NaAl2I7 [Fdd2] | DFT (PBE) | magnetic moment per formula unit: 0.00 μB
Li2ZnAl2 [R-3m] | r2SCAN meta-GGA | magnetic moment: 0.00 μB/formula unit
In2TeO6 [P321] | HSE06 hybrid DFT | net moment per formula unit: 0.00 μB
Hf4TiN5 [I4/m] | r2SCAN meta-GGA | net moment: 0.41 μB/formula unit
VZnSe2 [P-4m2] | rVV10 | total magnetic moment: 0.00 μB/formula unit
GaSeCl [Pnnm] | r2SCAN meta-GGA | total magnetic moment per formula unit: 0.00 μB
Pt6Mn5Fe [C2/m] | DFT (PBEsol) (remark: doubtful; another spin order may be lower) | total magnetic moment: 14.15 μB/formula unit
Cr2NbO6 [Pc] | r²SCAN+U (remark: the magnetic order is undecided) | M_tot per f.u.: 5.00 Bohr magnetons
Sc2Mg12N3 [P-3m1] | DFT (PBEsol) | total magnetic moment: 0.00 μB per formula unit
HfCrRuAl [F-43m] | DFT (PBEsol) | total spin moment: 2.99 μB per formula unit
chalcopyrite AuInS2 | r2SCAN meta-GGA | magnetic moment: 0.00 μB/formula unit
half-Heusler YPdSb | r²SCAN+rVV10 | magnetic moment: 0.00 μB per formula unit